DFT results

tetragonal ordered Hg₀.₂₅Cd₀.₇₅Te in I4̄2m
functional: HSE06 + SOC
relaxation-time-normalized electrical conductivity of the undoped crystal parallel to the a axis at 600 K: 0.00070 ×10¹⁸ per Ω m s
relaxation-time-normalized electrical conductivity of the undoped crystal parallel to the a axis at 900 K: 0.021 ×10¹⁸ per Ω m s
c-axis electrical conductivity per relaxation time σ/τ of the undoped material at 600 K: 0.00069 ×10¹⁸ per Ω m s
c-axis electrical conductivity per relaxation time σ/τ of the undoped material at 900 K: 0.020 ×10¹⁸ per Ω m s

rhombohedral CrSbF₆ in R3̄
functional: r²SCAN
minimum optical phonon frequency ω_min at the Γ point (imaginary modes negative): 114.7 1/cm

monoclinic PdV₂O₆ in C2/c
functional: r²SCAN+U+rVV10
calculated VBM–CBM gap: 0.71 eV

orthorhombic Ta₆NbAl in Cmmm
functional: r²SCAN
imaginary part of the interband dielectric function at 3 eV: 14
imaginary part of the interband dielectric function at 5 eV: 13

orthorhombic cobalt sulfate in Cmcm
functional: r²SCAN+U
site-averaged Co spin moment (incl. induced contributions): 3 μ_B

monoclinic FeSi₂O₆ in C2/c
functional: r²SCAN+U+rVV10
E_form: -2.44 eV per atom

tetragonal FePd (100) on top of cubic ZnS (110)
functional: r²SCAN+rVV10
minimum interfacial distance: 2.29 Å
potential step due to the interface dipole: -0.683 eV

hexagonal Ac₂TeS₂ in P6₃/mmc
functional: r²SCAN+rVV10
V/N: 33.5 Å3/atom